DFT results

Ca₃Ag₆SnSi₅ (space group Fmm2)
functional: PET-MAD-S 1.6 (machine-learned potential)
unit cell volume (60 atoms): 1197 Å³

NaScPb2O6 (space group R3)
functional: DFT (LDA)
unit cell volume (hexagonal axes, Z = 3): 377.5 Å³

AgCuIBr (space group P6₃mc)
functional: r2SCAN+rVV10
unit cell volume (Z = 2): 206.7 Å³

NiGe (space group Pm3̄m)
functional: DFT (LDA)
unit cell volume (2 atoms): 24.39 Å³

Pt₅Au (space group Cmmm)
functional: DFT-r2SCAN
unit cell volume (12 atoms): 188.0 Å³

BaSr (space group P6̄m2)
functional: DFT-r2SCAN
unit cell volume: 122.5 Å³
number of formula units Z: 1
volume per atom: 61.23 Å³

Cu2NiO2 (space group C2/c)
functional: r2SCAN+U
unit cell volume (20 atoms): 250.8 Å³
volume per atom: 12.54 Å³

Ta₂Mo (space group P3̄m1)
functional: EAM (force field)
unit cell volume (3 atoms): 51.38 Å³
volume per atom: 17.13 Å³

Na₂PbMnP₂O₈ (space group P3̄m1)
functional: DFT-HSE06
unit cell volume (Z = 1): 173.4 Å³

ordered Sc₀.₆In₀.₂Ga₀.₂N (space group Imm2)
functional: DFT-PBEsol
unit cell volume (20 atoms): 223.6 Å³

BaOs₄B₄ (space group P4₂/n)
functional: DFT-r2SCAN
unit cell volume (18 atoms): 238.9 Å³
volume per atom: 13.27 Å³

HfTi₃Si₄ (space group Pmmm)
functional: DFT-PBEsol
unit cell volume: 118.7 Å³
number of formula units Z: 1

InCu₅ (space group P3̄m1)
functional: MACE-MPA-0 (machine-learned potential)
unit cell volume: 85.78 Å³
number of formula units Z: 1

Ta₂W₂MoN₅ (space group P3m1)
functional: MS-PBEl
unit cell volume (10 atoms): 104.3 Å³

SbS₂ (space group C2/m)
functional: PET-MAD-S 1.6+D3(BJ) (machine-learned potential)
unit cell volume (Z = 4): 277.1 Å³

Y₂CuAl (space group Fm3̄m)
functional: DFT-PBEsol
unit cell volume (Z = 4): 350.7 Å³

RbCu₂TaSe₄ (space group Ama2)
functional: r2SCAN+rVV10
unit cell volume (Z = 4): 831.7 Å³
volume per atom: 25.99 Å³

SrIrO₃ (space group Imma)
functional: DFT-PBEsol
unit cell volume (20 atoms): 241.9 Å³

Mn5Co2 (space group C2/c)
functional: MEAM (force field)
unit cell volume: 331.3 Å³
number of atoms in the cell: 28

GaSe (space group C2/m)
functional: PET-OMat-S+D3(BJ) (machine-learned potential)
unit cell volume (8 atoms): 196.9 Å³

YPdAgSi2 (space group I-4m2)
functional: DFT-r2SCAN
unit cell volume (10 atoms): 175.8 Å³

SrBiI (space group I4/mmm)
functional: r2SCAN+rVV10
unit cell volume: 422.6 Å³
number of atoms in the cell: 12

Au₂NiAg (space group F4̄3m)
functional: DFT-PBEsol
unit cell volume: 245.9 Å³
number of atoms in the cell: 16

Ca₂ScMgO (space group P4/mmm)
functional: DFT-r2SCAN
unit cell volume: 113.4 Å³
number of formula units Z: 1